First-principles data

At the r2SCAN level, the lanthanum rhodium germanide LaRh₂Ge [Cmcm] shows an interband ε2 (3 eV) of 16 and an interband ε2 (5 eV) of 7.5.
According to r2SCAN, FePt5Ag2 [I4/mmm] has an interband ε2 (0.5 eV) of 103, an interband ε2 (0.75 eV) of 65, an interband ε2 (1 eV) of 70, an interband ε2 (1.25 eV) of 53, an interband ε2 (1.5 eV) of 37 and an interband ε2 (2 eV) of 27.
At the r2SCAN level, NbV2Ir [P42/mmc] shows an interband ε2 (0.5 eV) of 84, an interband ε2 (0.75 eV) of 87, an interband ε2 (1 eV) of 59, an interband ε2 (1.25 eV) of 51, an interband ε2 (1.5 eV) of 49 and an interband ε2 (2 eV) of 39.
According to r²SCAN+rVV10, the strontium bismuth antimonide SrBiSb [Cmcm] has an interband ε2 (3 eV) of 9.2 and an interband ε2 (5 eV) of 7.2.
According to r2SCAN, the yttrium rhodium indium boride Y₂Rh₅InB₂ [P4/mbm] has an interband ε2 (3 eV) of 13 and an interband ε2 (5 eV) of 12.
At the r2SCAN level, the V-Co-Ni-Zn compound VCoNiZn [P4mm] shows an interband ε2 (0.5 eV) of 33, an interband ε2 (0.75 eV) of 34, an interband ε2 (1 eV) of 25, an interband ε2 (1.25 eV) of 23, an interband ε2 (1.5 eV) of 24 and an interband ε2 (2 eV) of 24.
At the r2SCAN level, the Ta-Mn-Ru compound Ta₅Mn₄Ru [P4/mmm] shows an interband ε2 (0.5 eV) of 23, an interband ε2 (0.75 eV) of 16, an interband ε2 (1 eV) of 16, an interband ε2 (1.25 eV) of 18, an interband ε2 (1.5 eV) of 23 and an interband ε2 (2 eV) of 34.
According to r2SCAN, the Zr-Pt-Au compound ZrPt₅Au₂ [Fmmm] has an interband ε2 (0.5 eV) of 78, an interband ε2 (0.75 eV) of 50, an interband ε2 (1 eV) of 45, an interband ε2 (1.25 eV) of 44, an interband ε2 (1.5 eV) of 42 and an interband ε2 (2 eV) of 35.